First-principles data

Compound  Space group  Method  Result
BaV$_2$F$_{12}$  C2  r2SCAN+rVV10 and r2SCAN  largest longitudinal e 0.03 C/m²; size of hydrostatic d 0.5 pC/N; largest thickness coupling k2 0.1 %; largest clamped film e31f 0.11 C/m²; largest harvesting figure 0.27 GPa
RhSi$_3$P$_2$  P1  DFT (r2SCAN)  largest longitudinal e 0.13 C/m²; largest longitudinal d 0.7 pC/N; largest shear d 1.3 pC/N; size of hydrostatic d 0.4 pC/N; largest longitudinal g 4.3 mV m/N; largest thickness coupling k2 0.0 %
Na$_2$UTeO$_7$  Ama2  DFT (r2SCAN)  largest longitudinal e 0.48 C/m²; largest longitudinal d 4.2 pC/N; largest shear d 6.0 pC/N; largest longitudinal g 38.1 mV m/N; largest thickness coupling k2 2.0 %; largest shear thickness coupling k2 1.2 %
Ca2YSbO6  R3  DFT (r2SCAN)  largest longitudinal e 1.54 C/m²; largest longitudinal d 12.7 pC/N; largest shear d 11.7 pC/N; size of hydrostatic d 5.7 pC/N; largest longitudinal g 77.4 mV m/N; largest thickness coupling k2 8.7 %
Ba3V2Se3S4  P63  r2SCAN+rVV10 and PBEsol+U  largest longitudinal e 0.33 C/m²; largest longitudinal d 11.7 pC/N; largest shear d 16.2 pC/N; size of hydrostatic d 3.9 pC/N; largest longitudinal g 69.2 mV m/N; largest thickness coupling k2 1.1 %
AgMg$_2$InSe$_4$  I$\bar{4}$2m  r2SCAN+rVV10 and r2SCAN  largest longitudinal e 0.25 C/m²; largest longitudinal d 6.0 pC/N; largest shear d 10.5 pC/N; size of hydrostatic d 0.0 pC/N; largest longitudinal g 80.7 mV m/N; largest thickness coupling k2 1.1 %